Simulation summary

At the r2SCAN+rVV10 level, BiSc$_{3}$S$_{6}$ (space group P2$_{1}$/m, monoclinic) shows a modulus of rigidity of 38 GPa and a modulus of elasticity in tension of 99 GPa.
At the r2SCAN+rVV10 level, C12H18O5 (space group P-1) shows a DOS effective mass m$_{d}$* of the conduction band of 8.3 mₑ, a conduction-band effective DOS at 300 K of 6e+20 cm^-3, a gap to the next-higher conduction band of 0.12 eV, a m$_{h}$* of 13 mₑ, a m$_{dh}$* of 9.9 mₑ and a N$_{v}$ at 300 K of 7.8e+20 cm^-3.